Computed values

At the DFT-PBEsol level, orthorhombic ordered Cd0.6Zn0.4Te [Imm2] shows a lowest zone-center optical phonon frequency (negative if imaginary) of 30.76 cm⁻¹.